Calculations on MnO (space group Pmn21) with r2SCAN+U yield a unit cell volume (20 atoms) of 275.4 Å³.